Task: estimate the MACE-MPA-0 (machine-learned potential) result for Hf4NbN4 in I4/m.
Answer: unit cell volume 228.2 Å³ and number of atoms in the cell 18

Task: estimate the BEEF-vdW result for α-RbN3 in I4/mcm.
Answer: volume of the unit cell 325.6 Å³, number of atoms in the cell 16 and volume per atom 20.35 Å³

Q: What does SevenNet-0 (machine-learned potential) give for Ba2LaTaO6 in Pmm2?
A: The unit cell volume (10 atoms) is 186.7 Å³.

Q: What does PET-OMat-S (machine-learned potential) give for VMo in Pm-3m?
A: The unit cell volume is 28.94 Å³ and the number of atoms in the cell is 2.

Q: What does r2SCAN+U give for Mn4Na5O10 in P1?
A: The volume of the conventional unit cell is 199.1 Å³ and the number of formula units Z is 1.

Task: estimate the r2SCAN+rVV10 result for La5RuSe4 in I4/m.
Answer: volume of the unit cell 566.6 Å³ and number of atoms in the cell 20

Task: estimate the PET-MAD-S 1.6 (machine-learned potential) result for ordered In0.2Ga0.8P0.4As0.6 in Imm2.
Answer: cell volume 454.8 Å³ and number of atoms in the cell 20

Q: What does r²SCAN give for Sm-type Li?
A: The unit cell volume (hexagonal axes) is 188.7 Å³ and the number of atoms in the cell is 9.

Q: What does rVV10 give for Xe in Fm-3m?
A: The cell volume is 217.2 Å³ and the number of atoms in the cell is 4.

Task: estimate the r2SCAN+D3 result for Lu2N8C3 in P6/mmm.
Answer: cell volume V 183.6 Å³, number of atoms in the cell 13 and volume per atom 14.12 Å³

Q: What does r²SCAN give for W8ZnBa7O32 in P1?
A: The cell volume V (Z = 1) is 793.9 Å³.

Q: What does rSCAN give for In2Al3P2As3 in R3m?
A: The cell volume (hexagonal axes) is 718.4 Å³, the number of formula units Z is 3 and the volume per atom is 23.95 Å³.

Q: What does r²SCAN give for rutile SnO2 in P42/mnm?
A: The cell volume (6 atoms) is 72.52 Å³.

Q: What does r²SCAN give for Ag2Ti3Ge3 in Pmmn?
A: The cell volume is 1324 Å³ and the number of atoms in the cell is 80.

Task: estimate the MS-B86bl result for AuPtRhTi in Pmmm.
Answer: volume of the unit cell 60.09 Å³ and number of formula units Z 1

Q: What does MACE-MPA-0 (machine-learned potential) give for Al2MnSc5C2 in I4/mmm?
A: The cell volume V is 340.3 Å³ and the number of formula units Z is 2.

Q: What does GGA-PBE give for FeIr2Ni in P4/mmm (remark: not the ground state)?
A: The unit cell volume is 51.43 Å³, the number of atoms in the cell is 4 and the volume per atom is 12.86 Å³.

Task: estimate the r²SCAN result for full-Heusler SnHfPd2.
Answer: unit-cell volume 282.2 Å³, number of atoms in the cell 16 and volume per atom 17.64 Å³

Q: What does PET-OMAD-S (machine-learned potential) give for Al2Te5 in I4/m?
A: The unit-cell volume is 425.6 Å³ and the number of atoms in the cell is 14.

Q: What does GGA-PBE give for WC-type NbN?
A: The unit cell volume is 21.92 Å³, the number of formula units Z is 1 and the volume per atom is 10.96 Å³.

Q: What does r²SCAN give for Zn2IrSr in R3m?
A: The unit-cell volume (hexagonal axes) is 264.8 Å³ and the number of formula units Z is 3.

Task: estimate the rVV10 result for ordered Mg0.5Cd0.25Zn0.25O in R3m.
Answer: unit cell volume (hexagonal axes) 259.4 Å³, number of atoms in the cell 24 and volume per atom 10.81 Å³

Task: estimate the r²SCAN result for inverse perovskite SnLa3N.
Answer: unit cell volume (5 atoms) 133.5 Å³

Task: estimate the GGA-PBEsol result for ordered Mg0.25Zn0.25Hg0.5Te in I-42m.
Answer: unit-cell volume (16 atoms) 520.0 Å³

Q: What does r²SCAN give for K2P2S6 in Immm?
A: The unit-cell volume (Z = 2) is 530.4 Å³.

Q: What does r2SCAN+rVV10 give for ordered Ba0.25Sr0.75Mg2N2 in P2/m?
A: The cell volume is 291.2 Å³ and the number of atoms in the cell is 20.

Task: estimate the PET-OMat-S (machine-learned potential) result for BaPtTeS6 in P312.
Answer: unit cell volume 244.9 Å³, number of atoms in the cell 9 and volume per atom 27.21 Å³

Task: estimate the PET-OMat-S (machine-learned potential) result for HgSc3NaSb2As2 in Cmm2.
Answer: volume of the unit cell 549.1 Å³ and number of formula units Z 2

Task: estimate the r²SCAN result for Na2ICl3 in P63/mmc.
Answer: unit cell volume 336.6 Å³, number of formula units Z 2 and volume per atom 28.05 Å³

Task: estimate the MACE-MPA-0 (machine-learned potential) result for AgPd3Ti2 in P4mm.
Answer: volume of the unit cell 96.33 Å³ and number of formula units Z 1

Q: What does PET-OMat-S (machine-learned potential) give for L12 TiCo3 in Pm-3m?
A: The unit cell volume is 45.64 Å³ and the number of formula units Z is 1.

Task: estimate the r²SCAN result for VNbTa2Zr4Ge4 in C2/m.
Answer: unit cell volume (24 atoms) 436.4 Å³